Calculated properties

ErCl₃ (C2/m, No. 12), free holes
functional: r2SCAN with spin–orbit coupling
thermopower at 900 K for a doping level of 1e+18 cm⁻³: 780 μV K⁻¹
thermopower at 900 K for a doping level of 1e+19 cm⁻³: 581 μV K⁻¹
thermopower at 900 K for a doping level of 1e+20 cm⁻³: 384 μV K⁻¹
thermopower at 900 K for a doping level of 1e+21 cm⁻³: 196 μV K⁻¹

Sn₃As₂Te₂S₄ (R-3m, No. 166), conduction electrons
functional: HSE06 with spin–orbit coupling
thermopower at 900 K for a doping level of 1e+18 cm⁻³: 23 μV K⁻¹
thermopower at 900 K for a doping level of 1e+19 cm⁻³: -51 μV K⁻¹
thermopower at 900 K for a doping level of 1e+20 cm⁻³: -174 μV K⁻¹

Ag3CuIn4Te8 (P-4), holes
functional: r2SCAN with spin–orbit coupling
remark: The undoped crystal's own electrons and holes change the coefficient by 10 μV/K or more up to 10¹⁸ per cm³ at 600 K and up to 10¹⁹ at 900 K, and the second set's often at heavier doping and lower temperature too. Those values, of which some even have their sign reversed, hang on the gap, and on giving electrons and holes the same relaxation time. r2SCAN usually makes a gap too narrow. HSE06 gives these bands a gap of 0.77 eV
thermopower at 900 K for a doping level of 1e+18 cm⁻³: -101 μV K⁻¹
thermopower at 900 K for a doping level of 1e+19 cm⁻³: 290 μV K⁻¹
thermopower at 900 K for a doping level of 1e+20 cm⁻³: 221 μV K⁻¹
thermopower at 900 K for a doping level of 1e+21 cm⁻³: 85 μV K⁻¹

TlC3H2S (P-1), electrons
functional: r2SCAN with spin–orbit coupling
thermopower at 900 K for a doping level of 1e+18 cm⁻³: -688 μV K⁻¹
thermopower at 900 K for a doping level of 1e+19 cm⁻³: -490 μV K⁻¹
thermopower at 900 K for a doping level of 1e+20 cm⁻³: -298 μV K⁻¹
thermopower at 900 K for a doping level of 1e+21 cm⁻³: -126 μV K⁻¹

akimotoite (MgSiO3) (R-3), holes
functional: r2SCAN with spin–orbit coupling
thermopower at 900 K for a doping level of 1e+18 cm⁻³: 908 μV K⁻¹
thermopower at 900 K for a doping level of 1e+19 cm⁻³: 710 μV K⁻¹
thermopower at 900 K for a doping level of 1e+20 cm⁻³: 512 μV K⁻¹
thermopower at 900 K for a doping level of 1e+21 cm⁻³: 314 μV K⁻¹

CaCd2Sb2 (P-3m1), holes
functional: HSE06 with spin–orbit coupling
thermopower at 900 K for a doping level of 1e+18 cm⁻³: 24 μV K⁻¹
thermopower at 900 K for a doping level of 1e+19 cm⁻³: 328 μV K⁻¹
thermopower at 900 K for a doping level of 1e+20 cm⁻³: 176 μV K⁻¹

NbSeBr₃ (P2/c, No. 13), conduction electrons
functional: r2SCAN with spin–orbit coupling
remark: The undoped crystal's own electrons and holes change the coefficient by 10 μV/K or more up to 10¹⁹ per cm³ at 900 K, and the second set's often at heavier doping and lower temperature too. Those values hang on the gap, and on giving electrons and holes the same relaxation time. r2SCAN usually makes a gap too narrow. HSE06 gives these bands a gap of 1.68 eV
thermopower at 900 K for a doping level of 1e+18 cm⁻³: -327 μV K⁻¹
thermopower at 900 K for a doping level of 1e+19 cm⁻³: -513 μV K⁻¹
thermopower at 900 K for a doping level of 1e+20 cm⁻³: -334 μV K⁻¹
thermopower at 900 K for a doping level of 1e+21 cm⁻³: -140 μV K⁻¹

BaAl₂P₂ (P2₁/c, No. 14), free holes
functional: HSE06 with spin–orbit coupling
thermopower at 900 K for a doping level of 1e+18 cm⁻³: 689 μV K⁻¹
thermopower at 900 K for a doping level of 1e+19 cm⁻³: 491 μV K⁻¹
thermopower at 900 K for a doping level of 1e+20 cm⁻³: 293 μV K⁻¹
thermopower at 900 K for a doping level of 1e+21 cm⁻³: 106 μV K⁻¹

BiScTeO₆ (P-31c, No. 163), conduction electrons
functional: r2SCAN with spin–orbit coupling
thermopower at 900 K for a doping level of 1e+18 cm⁻³: -657 μV K⁻¹
thermopower at 900 K for a doping level of 1e+19 cm⁻³: -460 μV K⁻¹
thermopower at 900 K for a doping level of 1e+20 cm⁻³: -276 μV K⁻¹
thermopower at 900 K for a doping level of 1e+21 cm⁻³: -124 μV K⁻¹

SrGeO₄H₂ (I-42d, No. 122), conduction electrons
functional: HSE06 with spin–orbit coupling
thermopower at 900 K for a doping level of 1e+18 cm⁻³: -526 μV K⁻¹
thermopower at 900 K for a doping level of 1e+19 cm⁻³: -330 μV K⁻¹
thermopower at 900 K for a doping level of 1e+20 cm⁻³: -150 μV K⁻¹

AgMg₂AlSe₄ (I-42m, No. 121), conduction electrons
functional: HSE06 with spin–orbit coupling
thermopower at 900 K for a doping level of 1e+18 cm⁻³: -427 μV K⁻¹
thermopower at 900 K for a doping level of 1e+19 cm⁻³: -235 μV K⁻¹
thermopower at 900 K for a doping level of 1e+20 cm⁻³: -85 μV K⁻¹

zinc-blende GeSi, free holes
functional: HSE06 with spin–orbit coupling
thermopower at 900 K for a doping level of 1e+18 cm⁻³: 584 μV K⁻¹
thermopower at 900 K for a doping level of 1e+19 cm⁻³: 420 μV K⁻¹
thermopower at 900 K for a doping level of 1e+20 cm⁻³: 234 μV K⁻¹
thermopower at 900 K for a doping level of 1e+21 cm⁻³: 89 μV K⁻¹

Hf₂Pd₂AlBi (I-42d, No. 122), conduction electrons
functional: HSE06 with spin–orbit coupling
thermopower at 900 K for a doping level of 1e+18 cm⁻³: -146 μV K⁻¹
thermopower at 900 K for a doping level of 1e+19 cm⁻³: -314 μV K⁻¹
thermopower at 900 K for a doping level of 1e+20 cm⁻³: -262 μV K⁻¹
thermopower at 900 K for a doping level of 1e+21 cm⁻³: -111 μV K⁻¹

Ag₂CdSiTeS₃ (Cm, No. 8), free holes
functional: r2SCAN with spin–orbit coupling
remark: The undoped crystal's own electrons and holes change the coefficient by 10 μV/K or more up to 10¹⁸ per cm³ at 900 K, and the second set's often at heavier doping and lower temperature too. Those values hang on the gap, and on giving electrons and holes the same relaxation time. r2SCAN usually makes a gap too narrow. HSE06 gives these bands a gap of 1.49 eV
thermopower at 900 K for a doping level of 1e+18 cm⁻³: 581 μV K⁻¹
thermopower at 900 K for a doping level of 1e+19 cm⁻³: 508 μV K⁻¹
thermopower at 900 K for a doping level of 1e+20 cm⁻³: 312 μV K⁻¹
thermopower at 900 K for a doping level of 1e+21 cm⁻³: 125 μV K⁻¹

SrTi(AsO₄)₂ (C2/m, No. 12), free holes
functional: r2SCAN with spin–orbit coupling
thermopower at 900 K for a doping level of 1e+18 cm⁻³: 809 μV K⁻¹
thermopower at 900 K for a doping level of 1e+19 cm⁻³: 610 μV K⁻¹
thermopower at 900 K for a doping level of 1e+20 cm⁻³: 412 μV K⁻¹
thermopower at 900 K for a doping level of 1e+21 cm⁻³: 216 μV K⁻¹

SrSc₂O₄ (Cmcm, No. 63), free holes
functional: r2SCAN with spin–orbit coupling
thermopower at 900 K for a doping level of 1e+18 cm⁻³: 854 μV K⁻¹
thermopower at 900 K for a doping level of 1e+19 cm⁻³: 656 μV K⁻¹
thermopower at 900 K for a doping level of 1e+20 cm⁻³: 458 μV K⁻¹
thermopower at 900 K for a doping level of 1e+21 cm⁻³: 261 μV K⁻¹